At the r2SCAN level, Fe7Ga in I4/mmm, #139 shows a net magnetic moment of 17.80 μB per formula unit. At the r²SCAN+rVV10 level, antifluorite Na2S in Fm-3m, #225 shows a total magnetic moment per formula unit of 0.00 μB. At the r2SCAN level, Cu6MgO8 in Fm-3m, #225 (remark: the magnetic order is undecided) shows a total magnetization per formula unit of 1.98 μB. According to r2SCAN, AgTi(PO4)2 in C2/m, #12 has a net moment per formula unit of 0.00 μB.